- CsFeScF6 (C2): r²SCAN+U magnetization 0.27 T
- orthorhombic-I zirconium oxide, O-site Cl, site 8c at 0.13 0.71 0.37, in the growth that favours it most: r²SCAN with HSE06 band edges (remark: further charges may be stable) formation energy at the VBM for charge state +1 -2.08 eV, formation energy at the VBM for charge state 0 2.69 eV
- LiAlCr4Te8 (#216): r²SCAN+rVV10 shifted to the HSE06 gap linear absorption coefficient (direct transitions, 589 nm) 31 per μm, limiting efficiency of a 0.5-micrometre-thick solar cell based on the direct absorption spectrum 9.7 %
- Mo(110)/MgTiO3(0001) (ilmenite structure): r²SCAN+rVV10 (remark: this method failed a lab check: a work of adhesion's change between two substrates) work of separation (WoS) 1.56 J m⁻², work of adhesion (lesser of the work of separation and twice the metal surface energy) 1.56 J m⁻², contact angle 123 °
- BaSrZnN2 (#107): r2SCAN effective longitudinal optical phonon frequency 38 meV
- IrPt2 (#194): r2SCAN compression modulus 305 GPa
- Mg2InSbN4 (Pmn21), Mg on In's site: r²SCAN with HSE06 band edges spectral width of the emission at T = 300 K (e⁻ capture, initial q = 0) 0.40 eV
- CsLiFe2Br8 (C2/m): r²SCAN+U+rVV10 net magnetic moment μ 0.00 μB/atom
- SrIrSn2 (#11): r2SCAN λ at the reflectance dip 420 nm, reflectance at the dip minimum 36 %
- Pd3PtZn (#15): r2SCAN unscreened Drude plasma frequency ħω_p 3.30 eV, lowest principal unscreened plasma frequency 2.72 eV, localized surface plasmon resonance quality factor −ε1/ε2 at 633 nm 0.55, percentage of solar radiation absorbed by an opaque slab 32 %, visible light transmission (VLT) through a 10 nm film 21 %, width of the hyperbolic region 0.00 eV
- roterbärite (BiCuPdSe3), vacancy on the Pd sublattice: r²SCAN with HSE06 band edges E_ZPL (hole capture, initial charge +1) 0.62 eV, structural relaxation energy after a defect of charge +1 captures a hole 0.11 eV, average vibrational quantum for hole capture by a center of charge +1 12 meV, lower bound on the Huang–Rhys factor S for hole capture in charge state +1 9.2, crossing-point barrier for nonradiative multiphonon hole capture by the center in charge state +1 0.61 eV, luminescence band maximum for radiative capture of a hole by the defect with charge +1 0.51 eV
- P2S7 (#14), free holes: r²SCAN with spin–orbit coupling Seebeck coefficient S at T = 600 K and doping concentration 1e+18 cm⁻³ 682 uV/K, Seebeck coefficient S at T = 600 K and doping concentration 1e+19 cm⁻³ 484 uV/K, Seebeck coefficient S at T = 600 K and doping concentration 1e+20 cm⁻³ 286 uV/K, Seebeck coefficient S at T = 600 K and doping concentration 1e+21 cm⁻³ 103 uV/K